compound; symmetry; system; method; lattice mismatch strain with the TiN(001) substrate at the best simple match [%]; misfit strain for the best symmetry-preserving match to TiN(001) [%]; lattice mismatch strain with TiN(001) for the best simple match that retains symmetry [%]; smallest commensurate supercell area on TiN(001) with strain ≤ 2% [Å²]
URhPdGaGe; P4/nmm; substrate: TiN(001); DFT (r2SCAN); 0.8; 0.8; 0.8; 18